DFT results

| Compound | Symmetry | Case | Functional | Remark | Result |
|---|---|---|---|---|---|
| GaN | - | (O_N–S_N) defect complex | HSE06 hybrid DFT | - | trap level E_t − E_v (0/2+) 3.10 eV; trap depth E_c − E_t (0/2+) 0.09 eV |
| tetragonal BeZn3Te4 | I-42m | Li_Be defect | r2SCAN+rVV10 with HSE06 band edges | - | acceptor ionization energy (-/0) 0.07 eV; trap depth E_c − E_t (-/0) 2.72 eV |
| tetragonal BaS3 | P-421m | H_i defect | r2SCAN+rVV10 with HSE06 band edges | - | trap level E_t − E_v (0/+) 0.88 eV; donor ionization energy (0/+) 1.59 eV; acceptor ionization energy (-/0) 1.08 eV; trap depth E_c − E_t (-/0) 1.39 eV |
| monoclinic Hf3N4 | C2/m | Hf_i defect | r2SCAN with HSE06 band edges | further charges may be stable | trap level E_t − E_v (3+/4+) 1.61 eV; trap depth E_c − E_t (3+/4+) 0.28 eV; trap level E_t − E_v (2+/3+) 1.63 eV; trap depth E_c − E_t (2+/3+) 0.25 eV; trap level E_t − E_v (+/2+) 1.87 eV; trap depth E_c − E_t (+/2+) 0.02 eV |
| monoclinic WRb2O4 | C2/m | v_O defect, 4i site at (0.17, 0, 0.63) | DD-RSH-CAM | further charges may be stable | trap level E_t − E_v (0/2+) 4.82 eV; trap depth E_c − E_t (0/2+) 3.92 eV; acceptor ionization energy (-/0) 8.12 eV; trap depth E_c − E_t (-/0) 0.62 eV |
| MgO | - | (Al_Mg–Al_Mg) defect complex | HSE06 hybrid DFT | at or just beyond a band edge in HSE06 | trap level E_t − E_v (0/2+) 6.79 eV; trap depth E_c − E_t (0/2+) -0.25 eV |
| triclinic Nb2Li8O9 | P-1 | O_i defect | r2SCAN with HSE06 band edges | - | trap level E_t − E_v (+/2+) 1.06 eV; trap depth E_c − E_t (+/2+) 3.88 eV; trap level E_t − E_v (0/+) 1.30 eV; donor ionization energy (0/+) 3.64 eV; acceptor ionization energy (-/0) 1.66 eV; trap depth E_c − E_t (-/0) 3.28 eV |
| rutile TiO2 | P42/mnm | Ir_Ti defect | DD-RSH-CAM | further charges may be stable | trap level E_t − E_v (2+/3+) 0.66 eV; trap depth E_c − E_t (2+/3+) 3.41 eV; trap level E_t − E_v (+/2+) 1.06 eV; trap depth E_c − E_t (+/2+) 3.01 eV; trap level E_t − E_v (0/+) 1.60 eV; donor ionization energy (0/+) 2.47 eV |
| ZnMoTeO6 | P21212 | Mo vacancy | DD-RSH-CAM | - | trap level E_t − E_v (6-/2-) 3.40 eV; trap depth E_c − E_t (6-/2-) 1.62 eV |
| ferroelectric NbLiO3 | - | Al_Li defect | HSE06 hybrid DFT | further charges may be stable | trap level E_t − E_v (+/2+) 4.38 eV; trap depth E_c − E_t (+/2+) 0.75 eV |
| monoclinic LuSeO3F | P21/m | v_O defect, 2e (0.08, 0.25, 0.47) | DD-RSH-CAM | - | trap level E_t − E_v (+/2+) 2.50 eV; trap depth E_c − E_t (+/2+) 4.99 eV; trap level E_t − E_v (0/+) 3.37 eV; donor ionization energy (0/+) 4.12 eV |
| alpha-Si3N4 | P31c | Ca_Si defect, 6c site (0.08, 0.51, 0) | HSE06 hybrid DFT | - | trap level E_t − E_v (2-/-) 2.75 eV; trap depth E_c − E_t (2-/-) 3.38 eV |
| orthorhombic ScAgBaS3 | Pnma | H_i defect | HSE06 hybrid DFT | - | trap level E_t − E_v (-/+) 1.48 eV; trap depth E_c − E_t (-/+) 0.41 eV |
| a-TeO2 | - | Ni_Te defect, averaged over sites | HSE06 hybrid DFT | this method failed its lab check; a learned potential made the glass; the carrier often lies away from the defect | trap level E_t − E_v (2-/0) 1.54 eV; trap depth E_c − E_t (2-/0) 2.38 eV |
| karrooite (MgTi2O5) | Cmcm | Ti vacancy | r2SCAN with HSE06 band edges | further charges may be stable | trap level E_t − E_v (2-/-) 2.21 eV; trap depth E_c − E_t (2-/-) 2.27 eV; trap level E_t − E_v (3-/2-) 2.46 eV; trap depth E_c − E_t (3-/2-) 2.02 eV; trap level E_t − E_v (4-/3-) 2.64 eV; trap depth E_c − E_t (4-/3-) 1.84 eV |
| rhombohedral YLa3O6 | R-3 | F_O defect, at (0.03, 0.21, 0.41), Wyckoff 18f | HSE06 hybrid DFT | - | trap level E_t − E_v (0/+) 5.06 eV; donor ionization energy (0/+) 0.32 eV; acceptor ionization energy (-/0) 5.22 eV; trap depth E_c − E_t (-/0) 0.16 eV |
| TiSn3O8 | Immm | Ti vacancy | r2SCAN with HSE06 band edges | further charges may be stable | trap level E_t − E_v (+/2+) 0.44 eV; trap depth E_c − E_t (+/2+) 3.32 eV; trap level E_t − E_v (0/+) 1.21 eV; donor ionization energy (0/+) 2.55 eV; trap level E_t − E_v (3-/0) 1.74 eV; trap depth E_c − E_t (3-/0) 2.02 eV |
| tetragonal Bi3Ca5F | I4/mcm | H_i defect | DD-RSH-CAM | - | acceptor ionization energy (-/0) 0.00 eV; trap depth E_c − E_t (-/0) 0.42 eV |
| monoclinic C12H6Li2O4 | P21/c | v_H defect, 4e (0.5, 0.05, 0.17) | r2SCAN+rVV10 with HSE06 band edges | further charges may be stable | trap level E_t − E_v (0/+) 0.59 eV; donor ionization energy (0/+) 2.68 eV |
| orthorhombic Hg2GeO4 | Fddd | Al_Ge defect | HSE06 hybrid DFT | further charges may be stable | acceptor ionization energy (-/0) 0.55 eV; trap depth E_c − E_t (-/0) 1.73 eV |
| monoclinic Al4P6S18 | C2 | F_S defect, 4c site (0.08, 0.02, 0.76) | HSE06 hybrid DFT | - | trap level E_t − E_v (-/+) 1.35 eV; trap depth E_c − E_t (-/+) 1.86 eV |
| B1 BaO | - | C_O defect | HSE06 hybrid DFT | further charges may be stable | acceptor ionization energy (-/0) 2.77 eV; trap depth E_c − E_t (-/0) 0.55 eV |
| polar orthorhombic HfO2 | Pca21 | B_O defect, site at 0.13 0.43 0.36, multiplicity 4, Wyckoff letter a | HSE06 hybrid DFT | further charges may be stable | trap level E_t − E_v (2+/3+) 3.86 eV; trap depth E_c − E_t (2+/3+) 2.23 eV; trap level E_t − E_v (+/2+) 3.89 eV; trap depth E_c − E_t (+/2+) 2.20 eV; trap level E_t − E_v (0/+) 4.10 eV; donor ionization energy (0/+) 1.98 eV |
| monoclinic La5O2NS4 | C2/m | v_N defect | HSE06 hybrid DFT | further charges may be stable | trap level E_t − E_v (2+/3+) 1.09 eV; trap depth E_c − E_t (2+/3+) 1.18 eV; trap level E_t − E_v (+/2+) 1.98 eV; trap depth E_c − E_t (+/2+) 0.30 eV |
| cassiterite (SnO2) | - | (N_O–Ta_Sn) defect complex | PBE0 | N_O–Ta_Sn(+6) may not be converged; the host may rearrange around N_O–Ta_Sn(+6) | trap level E_t − E_v (+/6+) 1.00 eV |
| tetragonal AlN | P42/mnm | Si_N defect | r2SCAN with HSE06 band edges | further charges may be stable | trap level E_t − E_v (0/3+) 2.25 eV; trap depth E_c − E_t (0/3+) 2.95 eV; acceptor ionization energy (-/0) 3.13 eV; trap depth E_c − E_t (-/0) 2.07 eV |
| rhombohedral MgBa2C6O6N6 | R-3 | v_O defect | r2SCAN with HSE06 band edges | further charges may be stable | trap level E_t − E_v (+/2+) 0.71 eV; trap depth E_c − E_t (+/2+) 4.98 eV; trap level E_t − E_v (0/+) 2.28 eV; donor ionization energy (0/+) 3.41 eV; acceptor ionization energy (-/0) 5.17 eV; trap depth E_c − E_t (-/0) 0.53 eV |
| monoclinic Ga2Pr4O9 | P21/c | Mg_Pr defect, 4e (0.17, 0.62, 0.57) | HSE06 hybrid DFT | 4f levels left out | trap level E_t − E_v (+/2+) 1.20 eV; trap depth E_c − E_t (+/2+) 3.95 eV; trap level E_t − E_v (-/+) 1.52 eV; trap depth E_c − E_t (-/+) 3.63 eV |
| amorphous LaAlO3 | - | As on Al's site, mean over sites | HSE06 hybrid DFT | this method failed its lab check; a learned potential made the glass | trap level E_t − E_v (+/2+) 3.10 eV; trap depth E_c − E_t (+/2+) 2.17 eV; trap level E_t − E_v (0/+) 1.47 eV; donor ionization energy (0/+) 3.79 eV; acceptor ionization energy (-/0) 4.27 eV; trap depth E_c − E_t (-/0) 0.99 eV |
| tetragonal GaZn2CuS4 | I-42m | v_S defect | DD-RSH-CAM | - | trap level E_t − E_v (0/2+) 1.18 eV; trap depth E_c − E_t (0/2+) 2.19 eV; acceptor ionization energy (-/0) 2.87 eV; trap depth E_c − E_t (-/0) 0.49 eV; trap level E_t − E_v (2-/-) 3.07 eV; trap depth E_c − E_t (2-/-) 0.29 eV |
| MgHg2Cd2Te5 | I-4m2 | Te vacancy, site 2c at 0 0.5 0.25 | r2SCAN+rVV10 with HSE06 band edges | - | trap level E_t − E_v (0/2+) 0.49 eV; trap depth E_c − E_t (0/2+) 0.56 eV; trap level E_t − E_v (2-/0) 0.96 eV; trap depth E_c − E_t (2-/0) 0.09 eV |
| antifluorite Mg2C | - | Er_Mg defect | r2SCAN with HSE06 band edges | 4f levels left out | trap level E_t − E_v (0/+) 1.38 eV; donor ionization energy (0/+) 0.02 eV |